| Formula | Space group | System | Functional | Result |
|---|---|---|---|---|
| beta-MgMoO4 | C2/m | at 300 K | r2SCAN | CV/V 2.27 MJ/(m³ K) |
| Mn2SrGe | C2/m | - | r2SCAN | mass density 5.11 g cm⁻³; energy relative to competing phases 86 meV/atom; atomization energy per atom 3.38 eV atom⁻¹; electronic DOS g(EF) 0.39 per eV per atom |
| CsSb4Cl13 | I-4 | 121Sb Mössbauer effect | r²SCAN+rVV10 | Sb Mössbauer shift δ (w.r.t. InSb) -6.46 mm/s; Sb quadrupole coupling constant 10.71 mm/s; electric field gradient Vzz at Sb -24.4 ×10²¹ V/m²; (Vxx − Vyy)/Vzz at the Sb site 0.21 |
| HgPbS2 | Pmn21 | under 1 GPa pressure | r2SCAN | calculated band gap 0.17 eV |